DFT results

- Cu2CdSnSe3S (Cm, no. 8): HSE calculated lowest direct bandgap 0.74 eV, calculated SOC-corrected band gap 0.68 eV
- Hf3Al7Si2 (I-4m2, no. 119): r²SCAN modulus of rigidity 102 GPa, Young's modulus E 238 GPa
- BaCaPd (P2_1/m, no. 11): r²SCAN calculated VBM–CBM gap 0.00 eV
- CaEu3V4O12 (Pm, no. 6): r²SCAN+U ρλ figure of merit along the worst transport axis 816 ×10⁻¹⁶ Ω m², spin polarization P of the electric current -9 %